Simulation summary

According to DFT-PBEsol, InGa2AlAs4 (space group Pm) has a unit-cell volume of 192.2 Å³ and a number of atoms in the cell of 8. According to DFT-r2SCAN, LiSrCaMg2AlN4 (space group C2/m) has a unit-cell volume of 516.8 Å³, a number of formula units Z of 4 and a volume per atom of 12.92 Å³.